Calculations on Al2Te2Se [Imm2] with AFQMC on the volume (with the RPA's size correction and r2SCAN+rVV10's curve) yield an AFQMC bulk modulus of 28.5 GPa and a V_AFQMC of 29.63 Å^3/atom.

Calculations on Ba2HgTeO6 [C2/m] with AFQMC on the volume (with the RPA's size correction) yield an AFQMC bulk modulus of 103 GPa, a V_AFQMC of 15.09 Å^3/atom and an auxiliary-field quantum Monte Carlo correction to the volume of -1.6 %.